crystal	symmetry	system	functional	electronic specific heat coefficient [mJ/(mol K²)]
Co₄Pt	No. 87	-	PBEsol+DMFT	67.80
TaRh2B4	Immm	-1.5% uniaxial strain along [001]	PBEsol+DMFT	3.969
HfTi₃CN₃	No. 221	constrained to the HfZr₃CN₃ lattice	PBEsol+DMFT	10.264
NbNi₃Te₄	No. 215	-	PBEsol+DMFT	37.976
V₄AlC₂P	No. 187	-	PBEsol+DMFT	8.208
L10 CoPt	No. 123	+0.5% axial strain in the [001] direction	PBEsol+DMFT	36.94
ReFeP	-	(010)-oriented slab, ~8 Å thick, outermost Fe replaced by Co	PBEsol+DMFT	9.603
Hf2Fe7	C2/m	-	PBEsol+DMFT	128.43
CuClI	No. 2	-	PBEsol+DMFT	2.625
WRhO₄	No. 65	constrained to the WCrO₄ lattice	PBEsol+DMFT	3.246
VO₂	No. 42	constrained to the TaO₂ lattice	PBEsol+DMFT	23.373
Cr₃Co	No. 223	constrained to the Cr₃Pd lattice	PBEsol+DMFT	35.712
TiTa2C	Cmmm	-	PBEsol+DMFT	6.196
TaCo₆Ti₅	No. 65	P = 5 GPa	PBEsol+DMFT	58.91
MoWCrPdN	No. 47	-	PBEsol+DMFT	18.025
Co₃Ni₂(101̄1) surface	No. 166	4.2 Å thick	PBEsol+DMFT	101.70